r2SCAN meta-GGA predicts that Dy3Al (P6_3/mmc) has a theoretical density of 8.11 g cm⁻³, a decomposition energy (negative if stable) of 11 meV atom⁻¹ and a Fermi-level density of states of 0.94 per eV per atom.